{"formula": "monoclinic Cd2ZnS2Te", "sg": "Cm, No. 8", "xc": "DFT-PBEsol", "cell volume V (12 atoms) [Å³]": 305.2}
{"formula": "trigonal LiAlW2N4", "sg": "P-3m1, No. 164", "xc": "DFT-PBE", "cell volume V (8 atoms) [Å³]": 75.52}
{"formula": "γ′-gallium monoselenide", "xc": "PET-OMat-S+D3(BJ) (machine-learned potential)", "cell volume V (hexagonal axes, Z = 6) [Å³]": 295.3, "volume per atom [Å³]": 24.61}
{"formula": "tetragonal Sr4Fe2NiPtO12", "sg": "I4/mmm, No. 139", "xc": "SevenNet-l3i5 (machine-learned potential)", "cell volume V [Å³]": 495.6, "number of atoms in the cell": 40}
{"formula": "orthorhombic Cd4SSeTe2", "sg": "Amm2, No. 38", "xc": "Stillinger-Weber (force field)", "cell volume V [Å³]": 478.9, "number of formula units Z": 2}
{"formula": "orthorhombic LaCuZn2Ge", "sg": "Fmm2, No. 42", "xc": "PET-MAD-S 1.6 (machine-learned potential)", "cell volume V (Z = 4) [Å³]": 372.9}
{"formula": "monoclinic ScHf5C6", "sg": "C2/m, No. 12", "xc": "DFT-r2SCAN", "cell volume V (Z = 2) [Å³]": 300.2, "volume per atom [Å³]": 12.51}
{"formula": "monoclinic Cs24Pr7CrO24", "sg": "Cm, No. 8", "xc": "r2SCAN0", "cell volume V (112 atoms) [Å³]": 3104}
{"formula": "monoclinic Cu2Ga4P2Se3S", "sg": "C2, No. 5", "xc": "DFT-r2SCAN", "cell volume V [Å³]": 497.3, "number of formula units Z": 2}
{"formula": "L12 Pt3Pb", "sg": "Pm-3m", "xc": "rVV10", "cell volume V [Å³]": 72.33, "number of formula units Z": 1}
{"formula": "WTiMo2Te8", "sg": "Pm", "xc": "PBE+D3(BJ)", "cell volume V [Å³]": 290.4, "number of atoms in the cell": 12}
{"formula": "monoclinic MgPt2Au8", "sg": "C2/m, No. 12", "xc": "DFT-r2SCAN", "cell volume V [Å³]": 372.5, "number of atoms in the cell": 22}
{"formula": "cubic Fe4Co3Pd", "sg": "Im-3m, No. 229", "xc": "PET-OMat-S (machine-learned potential)", "cell volume V (Z = 2) [Å³]": 195.8}
{"formula": "monoclinic ZrTiWS7", "sg": "Pm, No. 6", "xc": "r2SCAN+rVV10", "cell volume V [Å³]": 398.4, "number of formula units Z": 2}
{"formula": "rhombohedral In3Al2As3Sb2", "sg": "R3m, No. 160", "xc": "DFT-PBEsol", "cell volume V (hexagonal axes) [Å³]": 855.1, "number of atoms in the cell": 30}
{"formula": "GaAl2PAs2", "sg": "P3m1", "xc": "GFN1-xTB (tight binding)", "cell volume V [Å³]": 132.5, "number of atoms in the cell": 6}
{"formula": "monoclinic BaAgBiTe3", "sg": "P21/m, No. 11", "xc": "r2SCAN+rVV10", "cell volume V [Å³]": 409.7, "number of formula units Z": 2}
{"formula": "VSi", "sg": "P213", "xc": "r2SCAN+SOC", "cell volume V [Å³]": 104.6, "number of atoms in the cell": 8}
{"formula": "MgFeTi(PO4)3", "sg": "R3c", "xc": "r2SCAN+U", "cell volume V (hexagonal axes, 108 atoms) [Å³]": 1298}
{"formula": "orthorhombic LaPdIn2Si", "sg": "Imm2, No. 44", "xc": "r2SCAN+SOC", "cell volume V [Å³]": 221.9, "number of atoms in the cell": 10}
{"formula": "orthorhombic MgCuP", "sg": "Pnma, No. 62", "xc": "r2SCAN+rVV10", "cell volume V (12 atoms) [Å³]": 174.6}
{"formula": "monoclinic Ca3Ga4Al2", "sg": "C2/m, No. 12", "xc": "PET-MAD-S 1.6 (machine-learned potential)", "cell volume V (18 atoms) [Å³]": 399.0, "volume per atom [Å³]": 22.16}
{"formula": "Li3Co2VO6", "sg": "C2/m", "xc": "DFT-PBEsol", "cell volume V [Å³]": 195.9, "number of formula units Z": 2}
{"formula": "monoclinic Cs2Na10Pt13Cu10", "sg": "C2/m, No. 12", "xc": "DFT-r2SCAN", "cell volume V [Å³]": 1341, "number of atoms in the cell": 70}